{"formula": "monoclinic TiY4O4Se4", "sg": "C2/m", "case": "mobile electrons", "xc": "r2SCAN + SOC", "remark": "The undoped crystal's own electrons and holes change the coefficient by 10 μV/K or more up to 10¹⁸ per cm³ at 600 K and up to 10¹⁹ at 900 K, and the second set's often at heavier doping and lower temperature too. Those values hang on the gap, and on giving electrons and holes the same relaxation time. r2SCAN usually makes a gap too narrow. HSE06 gives these bands a gap of 1.18 eV", "maximum power factor divided by relaxation time at 300 K [×10¹⁰ W/(m K² s)]": 15, "maximum power factor divided by relaxation time at 600 K [×10¹⁰ W/(m K² s)]": 23, "maximum power factor divided by relaxation time at 900 K [×10¹⁰ W/(m K² s)]": 25}
{"formula": "SrVSbO6", "sg": "P-31c", "xc": "r²SCAN", "m_e* [m_e]": 1.40}
{"formula": "MgMnCu4Ga2", "sg": "P4/mmm", "xc": "r²SCAN", "width of the energy range where the principal components of Re ε differ in sign [eV]": 0.00, "absorptive part ε_2 of the interband dielectric function averaged from 800 to 2500 nm": 24}
{"formula": "tetragonal tin(IV) fluoride (SnF4)", "sg": "I4/mmm", "case": "neutral tin monovacancy, Sn-rich", "xc": "r2SCAN+rVV10", "defect formation enthalpy ΔH_f [eV]": 15.88}
{"formula": "monoclinic TiMg3BaN4", "sg": "Cm", "case": "titanium-on-magnesium antisite defect, site 2a at 0.65 0 0.83, in the growth that favours it most", "xc": "r2SCAN with HSE06 band edges", "defect formation energy with E_F halfway between the VBM and CBM [eV]": -0.31}
{"formula": "monoclinic In4ZnLa", "sg": "P2_1/m", "xc": "r²SCAN", "real dielectric function ε_1(633 nm)": -11, "Im(ε) at 633 nm": 23}
{"formula": "monoclinic SnSr2Te5", "sg": "Cm", "xc": "AM05", "remark": "doubtful: it includes the strain energy of another functional's geometry", "E_form [eV per atom]": -0.82}
{"formula": "tetragonal EuCaNa2F8", "sg": "I-4m2", "xc": "r2SCAN shifted to the HSE06 gap", "ordinary index n_o at 589 nm (E ⊥ c)": 1.22, "RI at 589 nm (along c)": 1.27}
{"formula": "Ge3MoO9", "sg": "P1", "xc": "r²SCAN", "E_form [eV per atom]": -1.77}
{"formula": "monoclinic Zr2CdNaF11", "sg": "C2/m", "xc": "HSE06", "calculated direct gap E_g^dir [eV]": 8.31, "calculated electronic band gap E_g with SOC included [eV]": 8.26}
{"formula": "Ba3SrBi2O9", "sg": "P-3m1", "xc": "r²SCAN", "remark": "has imaginary modes; without LO-TO splitting", "highest phonon wavenumber at q = 0 (without LO–TO splitting) [1/cm]": 712}
{"formula": "YB2(10-11) (P6/mmm)/BeSe(100) (F-43m) stack", "xc": "r2SCAN+rVV10", "remark": "this method failed a lab check: work of separation", "ideal work of separation [J/m^2]": 1.79}
{"formula": "orthorhombic Ru5Ta", "sg": "Cmmm", "xc": "PBEsol", "density of states N(E) averaged over approximately E_F ± 0.2 eV [states/eV per atom]": 0.996, "isotropic shear modulus μ (Hill approximation) [GPa]": 147.8, "Young's modulus (Voigt–Reuss–Hill average) [GPa]": 382.8, "ν (Hill average)": 0.295, "isotropic aggregate V_P [km s⁻¹]": 6.135, "aggregate shear-wave velocity V_S [km s⁻¹]": 3.308}
{"formula": "trigonal La2GeI2", "sg": "P-3m1", "case": "positive charge carriers (holes)", "xc": "HSE06 + SOC", "maximum power factor divided by relaxation time at 300 K [×10¹⁰ W/(m K² s)]": 38, "maximum power factor divided by relaxation time at 600 K [×10¹⁰ W/(m K² s)]": 59, "maximum power factor divided by relaxation time at 900 K [×10¹⁰ W/(m K² s)]": 65}
{"formula": "tetragonal GaTlK2Te4", "sg": "I-42m", "xc": "r2SCAN+rVV10", "shear modulus μ [GPa]": 13, "tensile modulus [GPa]": 33}
{"formula": "monoclinic Ni2TbB2", "sg": "C2/c", "xc": "r²SCAN", "ratio of absorption cross-section to particle volume for a small sphere suspended in water at wavelengths of 400 to 700 nm [μm²/μm³]": 19, "ratio of absorption cross-section to particle volume for a small sphere suspended in water at wavelengths of 700 to 1350 nm [μm²/μm³]": 6.1}